Computed values

Crystal, Symmetry, Case, Functional, Remark, Result
ThPSe, "P4/nmm, tetragonal", -, r²SCAN, -, principal component of the electric field gradient at the thorium site -5.56 ×10²¹ V/m²; Th quadrupolar asymmetry parameter ηQ 0.00; absolute value of the nuclear quadrupole coupling constant of thorium 418 MHz; Th NQR frequency ν_NQR (highest line) 126 MHz; principal component of the electric field gradient at the phosphorus site -9.15 ×10²¹ V/m²; P quadrupolar asymmetry parameter ηQ 0.00
Mn₆CoRh, "P4/mmm, tetragonal", -, r²SCAN, -, magnetic moment per atom 1.0 μ_B/atom
LaCo₂, "P6/mmm, hexagonal", -, r²SCAN, -, mean Bader effective charge QB of La 1.40 e; mean Bader effective charge QB of Co -0.70 e
Ag₇Al, "Fm3̄m, cubic", -, TM, doubtful, D(E) averaged from about 0.4 eV below to about 0.4 eV above EF 0.252 states/eV per atom
Pt₃Ta/a-ZrO₂ gate stack, -, -, r²SCAN, a learned potential made the glass; this method failed a lab check: effective work function on HfO₂, gate electrode EWF 4.58 eV
Sr(NH₂)₂, "I4₁/amd, tetragonal", -, r²SCAN shifted to the HSE06 gap, -, static refractive index n(0) 1.61; optical permittivity ε_opt 2.60; refractive index at a wavelength of 589 nm 1.64; Δn (long-wavelength limit) 0.018; birefringence at 589 nm 0.018; Abbe number (νd) 36
Cd4Pb2Se5Te, P3m1, at 0.5 GPa, evGW0@r²SCAN, -, calculated minimum direct energy gap 1.220 eV
SrFeRuO₆, "P312, trigonal", at 300 K, r²SCAN+U, -, median mean free path Λ of thermal energy carriers 23 nm; v_median of heat-carrying phonons 2.8 km/s; median lifetime of the phonons responsible for heat conduction 8.8 ps
BeCdSi₂P₄, "I4̄, tetragonal", at 300 K, r²SCAN, -, κL ∥ a (within one 100 nm grain) 8.2 W m-1 K-1; lattice thermal conductivity along the b axis within a single 100 nm grain 8.2 W m-1 K-1; intragrain lattice thermal conductivity along c for a grain size of 100 nm 7.0 W m-1 K-1
RbMgPuCl₆, "P3̄1c, trigonal", -, r²SCAN+U, -, magnetization 0.20 T
Ba(OH)Br, "Pnma, orthorhombic", -, r²SCAN, -, number of 5p electrons per barium atom in filled states 5.9; occupied Ba 5p band center relative to the valence band maximum -10.33 eV; number of 2p electrons per oxygen atom in filled states 5.3; occupied O 2p band center relative to the valence band maximum -1.58 eV; number of 1s electrons per hydrogen atom in filled states 0.3; occupied H 1s band center relative to the valence band maximum -4.32 eV
SrAg₂SiS₄, "I222, orthorhombic", vacant Si site, r²SCAN with HSE06 band edges, -, trap level Et − Ev (0/2−) 0.33 eV; trap depth Ec − Et (0/2−) 1.38 eV; trap level Et − Ev (2−/4−) 1.01 eV; trap depth Ec − Et (2−/4−) 0.70 eV
Fe₂VAl, "P4/mmm, tetragonal", -, r²SCAN, -, volume 11 A^3/atom
chalcopyrite CdSnAs₂, -, "Cd-on-Sn antisite, in the growth that favours it most", r²SCAN+rVV10 with HSE06 band edges, further charges may be stable, formation energy ΔEf with the Fermi level at the center of the bandgap 1.35 eV
BaAgGaF₆, "P312, trigonal", -, r²SCAN shifted to the HSE06 gap, -, direct absorption onset at α = 1 μm⁻¹ 6.24 eV; calculated absorption onset energy minus bandgap 1.46 eV; direct absorption onset at α = 10 μm⁻¹ 8.19 eV; direct contribution to the absorption coefficient at 589 nm 0.00 per μm; photovoltaic efficiency limit of a 0.5 μm film from direct optical transitions 0.0 %
TlMgGaF₆, "Imma, orthorhombic", -, HSE, -, calculated direct band gap 6.73 eV; calculated band gap including spin-orbit coupling 6.38 eV; calculated direct band gap with SOC 6.40 eV